intermetallic LaPdZn6 [#123] by r²SCAN → Re(ε) at 633 nm -15, imaginary dielectric function ε2(633 nm) 17
sodium thallium iodide Na4TlI5 [#71] by HSE → lowest optical-branch frequency at the BZ center (negative for an imaginary mode) 25.05 cm-1
Ca4TiSn3Si4O20 [#2] by r²SCAN → avg. Bader vol. (Ca) 12.1 Å^3, avg. Bader vol. (Ti) 6.8 Å^3, avg. Bader vol. (Sn) 9.5 Å^3, avg. Bader vol. (Si) 2.8 Å^3, avg. Bader vol. (O) 14.6 Å^3
platinum tin oxide Pt2SnO6 [#12], (201) facet by r²SCAN (remark: may be polar) → E_surf 0.48 J/m2